Task: estimate the r2SCAN+rVV10 result for C24H26N4O14 in P-1.
Answer: energy above hull 277 meV/atom, cohesive energy 4.88 eV/atom and density 1.57 g/cm³

Q: What does r2SCAN+U give for RbCuPdF5 in Pnma?
A: The energy above hull is 12 meV/atom and the density is 4.82 g/cm³.

Q: What does r²SCAN give for CaCu3Ga2Ru2O12 in Pn-3?
A: The energy above hull is 0.0 meV/atom, the cohesive energy is 4.81 eV/atom and the density is 6.36 g/cm³.

Task: estimate the r2SCAN+rVV10 result for MgCO3·3H2O in P21/c.
Answer: energy above hull 12 meV/atom, cohesive energy 4.38 eV/atom and density 1.92 g/cm³
Experiment gives it a density of 1.852 g/cm³ (nesquehonite, measured specific gravity).

Q: What does r2SCAN+rVV10 give for C17H14ClCuN5O2 in P-1?
A: The energy above hull is 237 meV/atom, the cohesive energy is 5.09 eV/atom and the density is 1.74 g/cm³.

Q: What does r2SCAN+rVV10 give for Na3Sn2TaSe6 in C2/m?
A: The energy above hull is 0.0 meV/atom, the cohesive energy is 3.85 eV/atom, the density is 5.46 g/cm³ and the formation energy with spin-orbit coupling is -0.936 eV/atom.

Q: What does r2SCAN+rVV10 give for Rb3Ge2Cl7 in I4/mmm?
A: The energy above hull is 38 meV/atom, the cohesive energy is 3.30 eV/atom and the density is 3.04 g/cm³.

Q: What does r2SCAN+rVV10 give for PbGd2I2 in P-3m1?
A: The energy above hull is 0.0 meV/atom, the cohesive energy is 4.13 eV/atom, the density is 7.08 g/cm³ and the formation energy with spin-orbit coupling is -1.228 eV/atom.

Q: What does r2SCAN+U+rVV10 give for RbTlNiBr4 in P2_1/m?
A: The energy above hull is 64 meV/atom, the density is 4.88 g/cm³ and the formation energy with spin-orbit coupling is -1.049 eV/atom.

Task: estimate the r²SCAN result for TlTm2CuS4 in Cmcm (remark: 4f levels left out).
Answer: energy above hull 0.0 meV/atom, density 6.86 g/cm³ and formation energy with spin-orbit coupling -1.665 eV/atom

Task: estimate the r²SCAN result for HfAs2O7 in P2_1/c.
Answer: energy above hull 0.0 meV/atom, cohesive energy 5.28 eV/atom, density 4.68 g/cm³ and formation energy with spin-orbit coupling -2.075 eV/atom

Q: What does r2SCAN+rVV10 give for P4O6S4 in I-4c2?
A: The energy above hull is 29 meV/atom, the cohesive energy is 4.47 eV/atom and the density is 2.18 g/cm³.